Rb₄AgPu₃S₈ (R3̄m) by r2SCAN+rVV10 → E_f -1.61 eV per atom
beta-niobium subcarbide (P3̄1m), lutetium-on-niobium substitution, on 1 of 18 sublattice sites by HSE06 → DOS within ~0.4 eV of EF 0.400 states/eV per atom